Q: What does r²SCAN+rVV10 give for ZrHg [P4/mmm]?
A: The unit cell volume (Z = 1) is 42.08 Å³.

Task: estimate the DFT-r2SCAN result for LaCu2Ga8 [I4/mmm].
Answer: cell volume V (Z = 2) 390.5 Å³ and volume per atom 17.75 Å³

Q: What does DFT-HSE06 give for Sn3Si6C [Cm]?
A: The unit cell volume (20 atoms) is 434.8 Å³ and the volume per atom is 21.74 Å³.

Task: estimate the DFT-r2SCAN result for TaFeRhIr [I-4m2].
Answer: unit cell volume (8 atoms) 115.8 Å³

Q: What does DFT-PBE give for Li2AuCl3 [P-3m1]?
A: The volume of the conventional unit cell (6 atoms) is 114.0 Å³.

Task: estimate the r²SCAN+rVV10 result for La10C2O3N5 [C2/m].
Answer: cell volume V 740.0 Å³, number of formula units Z 2 and volume per atom 18.50 Å³

Task: estimate the DFT-PBEsol result for ZrSnS4 [I-4m2].
Answer: volume of the unit cell 315.9 Å³ and number of formula units Z 2

Task: estimate the DFT-PBEsol result for Fe3Ni2 [C2/m].
Answer: unit cell volume 109.0 Å³, number of formula units Z 2 and volume per atom 10.90 Å³

Task: estimate the r²SCAN+U result for SrV3O7 [Pmmn].
Answer: unit cell volume 298.5 Å³ and number of formula units Z 2

Q: What does DFT-r2SCAN give for MgMn2Rh4Hg2H [I4/mmm]?
A: The unit cell volume is 290.6 Å³ and the number of atoms in the cell is 20.

Q: What does DFT-r2SCAN give for La8Pd5Pt [I-4]?
A: The unit cell volume is 775.3 Å³ and the number of formula units Z is 2.

Q: What does SevenNet-l3i5+D3(BJ) (machine-learned potential) give for ordered In0.5Al0.5P0.5Sb0.5 [Pmm2]?
A: The unit cell volume (4 atoms) is 108.3 Å³.

Task: estimate the PET-OMat-S (machine-learned potential) result for CdZnS2 [P-4m2].
Answer: unit cell volume 92.08 Å³ and number of atoms in the cell 4

Task: estimate the DFT-r2SCAN result for CeYO3 [Pnma].
Answer: unit-cell volume (20 atoms) 301.0 Å³ and volume per atom 15.05 Å³

Q: What does DFT-HSE06 give for Au2ScInO4 [P-3m1]?
A: The conventional cell volume is 114.2 Å³ and the number of atoms in the cell is 8.

Task: estimate the DFT-r2SCAN result for PtGeTe [Pbca].
Answer: unit cell volume 510.5 Å³ and number of formula units Z 8

Task: estimate the non-SCC DFTB (tight binding) result for quartz (silica) [P3121].
Answer: cell volume 110.7 Å³, number of formula units Z 3 and volume per atom 12.30 Å³

Task: estimate the OFR2 result for LiMgAu2 [Cmmm].
Answer: cell volume V (Z = 2) 126.0 Å³

Q: What does r²SCAN+U give for Cs5NiO4 [P21/c]?
A: The unit cell volume (Z = 4) is 1168 Å³.

Q: What does optB88-vdW give for CaPbTe2 [P4/mmm]?
A: The volume of the unit cell is 137.9 Å³, the number of formula units Z is 1 and the volume per atom is 34.48 Å³.

Task: estimate the DFT-PBEsol result for RbMgAsBr5Cl [P1].
Answer: volume of the conventional unit cell (9 atoms) 301.2 Å³ and volume per atom 33.47 Å³

Q: What does SOGGA give for Pt8Li [I4/mmm]?
A: The volume of the conventional unit cell (Z = 2) is 258.8 Å³.

Task: estimate the r²SCAN+rVV10 result for TlGeCl3 [R3c].
Answer: conventional cell volume (hexagonal axes, 30 atoms) 847.8 Å³

Q: What does PET-MAD-S 1.6 (machine-learned potential) give for In2Ag3Sn2 [C2/m] (remark: doubtful)?
A: The cell volume V is 309.9 Å³, the number of formula units Z is 2 and the volume per atom is 22.13 Å³.

Q: What does revPBE+D3 give for SrCu2O2 [I41/amd]?
A: The unit cell volume is 287.8 Å³ and the number of atoms in the cell is 20.

Task: estimate the PBE+rVV10L result for B11 TiAg [P4/nmm].
Answer: conventional cell volume 68.71 Å³ and number of formula units Z 2

Q: What does PET-OMat-S (machine-learned potential) give for InGaO3 [Pnma]?
A: The unit cell volume is 220.5 Å³ and the number of atoms in the cell is 20.

Task: estimate the DFT-PBE result for Li2CuAs [Fm-3m].
Answer: volume of the conventional unit cell (16 atoms) 221.5 Å³

Q: What does PET-OMAD-S (machine-learned potential) give for ordered AlAs0.75P0.25 [Pm]?
A: The conventional cell volume (8 atoms) is 184.6 Å³ and the volume per atom is 23.07 Å³.

Q: What does DFT-r2SCAN give for Zr4CuSnC2 [P-6m2]?
A: The unit cell volume (8 atoms) is 136.1 Å³ and the volume per atom is 17.01 Å³.

Task: estimate the DFT-HSE06 result for O3-lithium iron(III) oxide.
Answer: conventional cell volume (hexagonal axes, Z = 3) 109.0 Å³ and volume per atom 9.080 Å³

Task: estimate the DFT-PBEsol result for VAu2 [Cmcm].
Answer: conventional cell volume 190.1 Å³, number of formula units Z 4 and volume per atom 15.84 Å³